Within PBEsol+DMFT, TiCoCu [I4mm, tetragonal] (+2.4% biaxial strain in the (001) plane) is found to have an electronic heat capacity coefficient of 11.343 mJ/(mol K²).
Sc2Co [I4/mcm, tetragonal] was studied in PBEsol+DMFT, where its electronic heat capacity coefficient equals 9.348 mJ/(mol K²).
TiFe6Ge4Si2 [P6/mmm, hexagonal] was studied in PBEsol+DMFT, where its electronic heat capacity coefficient equals 153.4 mJ/(mol K²).
Within PBEsol+DMFT, W2Mo2CrN5 [P3m1, trigonal] is found to have an electronic heat capacity coefficient of 34.23 mJ/(mol K²).
FeCo4Sn5 [P4/mmm, tetragonal] was studied in PBEsol+DMFT, where its electronic heat capacity coefficient equals 49.54 mJ/(mol K²).
NbNi3 [P6_3/mmc, hexagonal] was studied in PBEsol+DMFT, where its electronic heat capacity coefficient equals 6.484 mJ/(mol K²).
dinickel boride (Ni2B) [I4/mcm, tetragonal] (at 8 GPa) was studied in PBEsol+DMFT, where its electronic heat capacity coefficient equals 5.283 mJ/(mol K²).
Within PBEsol+DMFT, Ag4Co [Ibam, orthorhombic] is found to have an electronic heat capacity coefficient of 100.85 mJ/(mol K²).